DFT results

Formula, Symmetry, Functional, Result
rocksalt YBi, "Fm3̄m, cubic", r2SCAN meta-GGA, volume of the unit cell 252.7 Å³; number of atoms in the cell 8
tetragonal Ga₃Sb₂As, "P4̄m2, tetragonal", PET-OMat-S (machine-learned potential), unit cell volume 334.5 Å³; number of formula units Z 2; volume per atom 27.87 Å³